Computed values

When Ag3F2 (C2/m) is calculated with r2SCAN, the total magnetization per formula unit is 0.00 μ_B.
When Ni5PtMn4 (C2/m) is calculated with PBEsol (remark: another spin order may be lower), the net magnetisation is 17.17 μB per formula unit.
When Cr2Ag3F12 (P-3) is calculated with r2SCAN+U, the net magnetic moment is 3.00 μB per formula unit.
When CaCs2H4 (I4/mmm) is calculated with r2SCAN, the magnetic moment is 0.00 μB per formula unit.
When SnPaBr6 (C2/m) is calculated with r2SCAN+rVV10, the total spin moment is 0.00 μB per formula unit.
We ran r2SCAN on Li3P3O3N4 (P-6) and found that its total spin moment per formula unit is 0.00 μB.
We ran r2SCAN+rVV10 on SnNiBr6 (P-31c) and found that its net magnetic moment is 0.00 μB/formula unit.
We ran PBE on Sn3La5I (P6_3/mcm) and found that its total magnetization per formula unit is 1.75 μ_B.
When Cd16S15 (I-43m) is calculated with r2SCAN+rVV10, the total magnetic moment is 0.00 μB/formula unit.
We ran r2SCAN on RbPmF4 (P4/mmm) (remark: 4f moments left out) and found that its magnetic moment is 0.00 μB per formula unit.
When BeF2 (I-43m) is calculated with r2SCAN, the magnetic moment per formula unit is 0.00 μB.
We ran r2SCAN on InAgS2 (Fd-3m) and found that its total spin moment per formula unit is 0.00 μB.